Task: estimate the LDA result for Hf2InO [R3m, no. 160].
Answer: formation energy -1.49 eV/atom

Task: estimate the r2SCAN result for ScPt5In2 [I4/mmm, no. 139] (biaxially strained by +1.5% in the (001) plane).
Answer: cell volume per atom 16.9 A^3/atom